Calculated properties

formula & space group & method & result \\
\hline
LuRhIn & Pnma & r²SCAN & mean Bader charge (Lu) 1.61 e; mean Bader charge (Rh) -1.59 e; mean Bader charge (In) -0.02 e \\
Sc$_{3}$Au$_{2}$Al$_{4}$ & C2/m & r²SCAN & mean Bader charge (Sc) 1.52 e; mean Bader charge (Au) -2.73 e; mean Bader charge (Al) 0.23 e \\
Na$_{2}$Li$_{2}$OsO$_{6}$ & P$\bar{3}$1m & r²SCAN & mean Bader charge (Na) 0.88 e; mean Bader charge (Li) 0.90 e; mean Bader charge (Os) 2.99 e; mean Bader charge (O) -1.09 e \\
Hf$_{4}$GaC$_{2}$P & P$\bar{6}$m2 & r²SCAN & mean Bader charge (Hf) 1.80 e; mean Bader charge (Ga) -1.14 e; mean Bader charge (C) -2.23 e; mean Bader charge (P) -1.60 e \\
HfCu$_{4}$Sn & F$\bar{4}$3m & r²SCAN & mean Bader charge (Hf) 1.47 e; mean Bader charge (Cu) -0.34 e; mean Bader charge (Sn) -0.11 e \\
HfTi$_{3}$Se & Pnma & r²SCAN & mean Bader charge (Hf) 0.51 e; mean Bader charge (Ti) 0.41 e; mean Bader charge (Se) -1.74 e \\
Ca$_{3}$Ce$_{2}$ThP$_{6}$ & C2/m & r2SCAN+rVV10 & mean Bader charge (Ca) 1.45 e; mean Bader charge (Ce) 1.72 e; mean Bader charge (Th) 2.07 e; mean Bader charge (P) -1.65 e \\
KSn$_{2}$VBr$_{8}$ & P$\bar{1}$ & r2SCAN+U+rVV10 & mean Bader charge (K) 0.87 e; mean Bader charge (Sn) 1.20 e; mean Bader charge (V) 1.62 e; mean Bader charge (Br) -0.61 e \\